{"formula": "YPdAuZn", "sg": "No. 160", "xc": "DFT-r2SCAN", "number of 4d electrons per yttrium atom in filled states": 2.2, "occupied Y 4d band center relative to the Fermi level [eV]": -2.74, "number of 4d electrons per palladium atom in filled states": 9.5, "occupied Pd 4d band center relative to the Fermi level [eV]": -3.20, "number of 5d electrons per gold atom in filled states": 9.6, "occupied Au 5d band center relative to the Fermi level [eV]": -5.19}
{"formula": "RbNa₂SbF₆", "sg": "No. 146", "xc": "DFT-r2SCAN", "number of 4p electrons per rubidium atom in filled states": 6.0, "mean energy of the filled rubidium 4p states measured from the valence band edge [eV]": -8.66, "number of 5s electrons per antimony atom in filled states": 1.7, "mean energy of the filled antimony 5s states measured from the valence band edge [eV]": -5.39, "number of 5p electrons per antimony atom in filled states": 1.2, "mean energy of the filled antimony 5p states measured from the valence band edge [eV]": -4.11}
{"formula": "Hf₂ZrIrAg₂Al₃", "sg": "No. 38", "xc": "DFT-r2SCAN", "number of 4d electrons per silver atom in filled states": 9.6, "occupied Ag 4d band center relative to the Fermi level [eV]": -5.79, "number of 3p electrons per aluminum atom in filled states": 2.5, "occupied Al 3p band center relative to the Fermi level [eV]": -3.19}
{"formula": "CsAgIrF₆", "sg": "No. 5", "xc": "DFT-r2SCAN", "number of 2p electrons per fluorine atom in filled states": 5.6, "mean energy of the filled fluorine 2p states measured from the valence band edge [eV]": -4.63}